First-principles data

Within DFT (r2SCAN), SnAmRa$_2$O$_6$ [Fm$\bar{3}$m] is found to have a m$_e$* (DOS) of 2.3 m_e, a N$_c$ at 300 K of 8.6e+19 cm^-3, an energy of the next same-spin conduction band above the lowest conduction band of 0.31 eV, an energy distance to the bottom of the conduction band of opposite spin of 1.97 eV, a hole eff. mass of 2.0 m_e and a valence band DOS mass of 1.6 m_e.
Within r²SCAN+U+rVV10, TaVBr6 [P-31m] is found to have a m$_e$* (DOS) of 4.1 m_e, a N$_c$ at 300 K of 2.1e+20 cm^-3, an energy of the next same-spin conduction band above the lowest conduction band of 0.00 eV, a hole eff. mass of 1.2 m_e, a valence band DOS mass of 2.5 m_e and a VB effective density of states at 300 K of 1e+20 cm^-3.
BiLaO$_3$ [R3c] was studied in DFT (r2SCAN), where its m$_e$* (DOS) equals 3.3 m_e, its N$_c$ at 300 K equals 1.5e+20 cm^-3, its splitting between the lowest and second-lowest conduction bands equals 0.28 eV, its hole eff. mass equals 4.1 m_e, its valence band DOS mass equals 5.6 m_e and its VB effective density of states at 300 K equals 3.3e+20 cm^-3.
C$_{14}$H$_2$F$_{10}$N$_2$ [P2$_1$/c] was studied in r²SCAN+rVV10, where its m$_e$* (DOS) equals 4.9 m_e, its N$_c$ at 300 K equals 2.7e+20 cm^-3, its splitting between the lowest and second-lowest conduction bands equals 0.00 eV, its hole eff. mass equals 21 m_e, its valence band DOS mass equals 14 m_e and its VB effective density of states at 300 K equals 1.2e+21 cm^-3.
Within r²SCAN+rVV10, AuSe$_4$S$_2$Cl$_2$ [P$\bar{1}$] is found to have a m$_e$* (DOS) of 4.4 m_e, a N$_c$ at 300 K of 2.3e+20 cm^-3, an energy of the next same-spin conduction band above the lowest conduction band of 0.91 eV, a hole eff. mass of 5.4 m_e, a valence band DOS mass of 8.9 m_e and a VB effective density of states at 300 K of 6.7e+20 cm^-3.
Within DFT (r2SCAN), Pb$_3$Cs$_2$F$_8$ [C2/m] is found to have a m$_e$* (DOS) of 0.74 m_e, a N$_c$ at 300 K of 1.6e+19 cm^-3, a splitting between the lowest and second-lowest conduction bands of 1.47 eV, a hole eff. mass of 3.9 m_e, a valence band DOS mass of 7.0 m_e and a VB effective density of states at 300 K of 4.7e+20 cm^-3.
Ti$_4$La$_3$BaO$_{12}$ [P1] was studied in r²SCAN+U, where its m$_e$* (DOS) equals 2.4 m_e, its N$_c$ at 300 K equals 9.6e+19 cm^-3, its energy of the next same-spin conduction band above the lowest conduction band equals 0.07 eV, its energy distance to the bottom of the conduction band of opposite spin equals 0.00 eV, its hole eff. mass equals 4.7 m_e and its valence band DOS mass equals 3.9 m_e.
Within r²SCAN+U, IrNiAcO$_6$ [P312] is found to have a m$_e$* (DOS) of 3.3 m_e, a N$_c$ at 300 K of 1.5e+20 cm^-3, an energy of the next same-spin conduction band above the lowest conduction band of 0.16 eV, a hole eff. mass of 6.2 m_e, a valence band DOS mass of 7.7 m_e and a VB effective density of states at 300 K of 5.4e+20 cm^-3.
Nb$_2$MnSr$_3$O$_9$ [P$\bar{3}$m1] was studied in r²SCAN+U, where its m$_e$* (DOS) equals 1.1 m_e, its N$_c$ at 300 K equals 2.8e+19 cm^-3, its energy of the next same-spin conduction band above the lowest conduction band equals 0.11 eV, its hole eff. mass equals 2.9 m_e, its valence band DOS mass equals 6.1 m_e and its VB effective density of states at 300 K equals 3.8e+20 cm^-3.
RbSbB2O6 [Pmn21] was studied in DFT (r2SCAN), where its m$_e$* (DOS) equals 0.66 m_e, its N$_c$ at 300 K equals 1.3e+19 cm^-3, its splitting between the lowest and second-lowest conduction bands equals 0.78 eV, its hole eff. mass equals 5.0 m_e, its valence band DOS mass equals 14 m_e and its VB effective density of states at 300 K equals 1.3e+21 cm^-3.
Ba$_2$PtO$_8$H$_8$ [Pbca] was studied in DFT (r2SCAN), where its m$_e$* (DOS) equals 1.6 m_e, its N$_c$ at 300 K equals 5.1e+19 cm^-3, its splitting between the lowest and second-lowest conduction bands equals 0.00 eV, its hole eff. mass equals 6.5 m_e, its valence band DOS mass equals 5.5 m_e and its VB effective density of states at 300 K equals 3.2e+20 cm^-3.
Hg$_3$PO$_4$Cl [P2$_1$3] was studied in DFT (r2SCAN), where its m$_e$* (DOS) equals 4.5 m_e, its N$_c$ at 300 K equals 2.4e+20 cm^-3, its splitting between the lowest and second-lowest conduction bands equals 0.00 eV, its hole eff. mass equals 5.7 m_e, its valence band DOS mass equals 10 m_e and its VB effective density of states at 300 K equals 8e+20 cm^-3.
TlRb$_3$Te$_2$ [Ibam] was studied in r²SCAN+rVV10, where its m$_e$* (DOS) equals 1.5 m_e, its N$_c$ at 300 K equals 4.8e+19 cm^-3, its splitting between the lowest and second-lowest conduction bands equals 0.15 eV, its hole eff. mass equals 2.2 m_e, its valence band DOS mass equals 3.3 m_e and its VB effective density of states at 300 K equals 1.5e+20 cm^-3.
BaBS$_3$ [P1] was studied in r²SCAN+rVV10, where its m$_e$* (DOS) equals 1.6 m_e, its N$_c$ at 300 K equals 5.1e+19 cm^-3, its splitting between the lowest and second-lowest conduction bands equals 0.43 eV, its hole eff. mass equals 2.0 m_e, its valence band DOS mass equals 2.2 m_e and its VB effective density of states at 300 K equals 8.5e+19 cm^-3.
CmHPo [P$\bar{6}$m2] was studied in DFT (r2SCAN), where its m$_e$* (DOS) equals 0.61 m_e, its N$_c$ at 300 K equals 1.2e+19 cm^-3, its energy of the next same-spin conduction band above the lowest conduction band equals 0.09 eV, its hole eff. mass equals 0.64 m_e, its valence band DOS mass equals 1.5 m_e and its VB effective density of states at 300 K equals 4.7e+19 cm^-3.
Within r²SCAN+U, Cu2Co(AsO4)2 [P-1] is found to have a m$_e$* (DOS) of 8.4 m_e, a N$_c$ at 300 K of 6.2e+20 cm^-3, an energy of the next same-spin conduction band above the lowest conduction band of 0.12 eV, a hole eff. mass of 3.9 m_e, a valence band DOS mass of 4.5 m_e and a VB effective density of states at 300 K of 2.4e+20 cm^-3.
TlNaFr$_2$Cl$_6$ [Fm$\bar{3}$m] was studied in r²SCAN+rVV10, where its m$_e$* (DOS) equals 0.46 m_e, its N$_c$ at 300 K equals 7.8e+18 cm^-3, its splitting between the lowest and second-lowest conduction bands equals 4.09 eV, its hole eff. mass equals 3.2 m_e, its valence band DOS mass equals 11 m_e and its VB effective density of states at 300 K equals 8.9e+20 cm^-3.
Within r²SCAN+U, Mn$_3$Tl$_2$F$_8$ [C2/m] is found to have a m$_e$* (DOS) of 0.50 m_e, a N$_c$ at 300 K of 8.8e+18 cm^-3, an energy of the next same-spin conduction band above the lowest conduction band of 0.58 eV, an energy distance to the bottom of the conduction band of opposite spin of 0.15 eV, a hole eff. mass of 6.3 m_e and a valence band DOS mass of 5.5 m_e.
Within DFT (r2SCAN), PtK$_4$O$_4$ [C2/m] is found to have a m$_e$* (DOS) of 15 m_e, a N$_c$ at 300 K of 1.5e+21 cm^-3, an energy of the next same-spin conduction band above the lowest conduction band of 0.16 eV, a hole eff. mass of 30 m_e, a valence band DOS mass of 17 m_e and a VB effective density of states at 300 K of 1.7e+21 cm^-3.
SrBiO(AsO4) [P-1] was studied in DFT (r2SCAN), where its m$_e$* (DOS) equals 0.84 m_e, its N$_c$ at 300 K equals 1.9e+19 cm^-3, its splitting between the lowest and second-lowest conduction bands equals 0.65 eV, its hole eff. mass equals 1.7 m_e, its valence band DOS mass equals 1.8 m_e and its VB effective density of states at 300 K equals 6.3e+19 cm^-3.
Within DFT (r2SCAN), Cu$_3$AgS$_2$ [Ibam] is found to have a m$_e$* (DOS) of 0.29 m_e, a N$_c$ at 300 K of 3.9e+18 cm^-3, a splitting between the lowest and second-lowest conduction bands of 0.53 eV, a hole eff. mass of 1.2 m_e, a valence band DOS mass of 1.9 m_e and a VB effective density of states at 300 K of 6.7e+19 cm^-3.
CrPbF$_4$ [I4/mcm] was studied in r²SCAN+U, where its m$_e$* (DOS) equals 0.40 m_e, its N$_c$ at 300 K equals 6.2e+18 cm^-3, its energy of the next same-spin conduction band above the lowest conduction band equals 1.98 eV, its energy distance to the bottom of the conduction band of opposite spin equals 0.30 eV, its hole eff. mass equals 19 m_e and its valence band DOS mass equals 15 m_e.
ZnMg$_2$O$_3$ [P$\bar{3}$m1] was studied in DFT (r2SCAN), where its m$_e$* (DOS) equals 0.34 m_e, its N$_c$ at 300 K equals 5e+18 cm^-3, its splitting between the lowest and second-lowest conduction bands equals 3.25 eV, its hole eff. mass equals 2.7 m_e, its valence band DOS mass equals 4.5 m_e and its VB effective density of states at 300 K equals 2.4e+20 cm^-3.
Within r²SCAN+U, NaMnPO4 [Cmcm] is found to have a m$_e$* (DOS) of 0.48 m_e, a N$_c$ at 300 K of 8.3e+18 cm^-3, an energy of the next same-spin conduction band above the lowest conduction band of 0.85 eV, a hole eff. mass of 6.1 m_e, a valence band DOS mass of 13 m_e and a VB effective density of states at 300 K of 1.1e+21 cm^-3.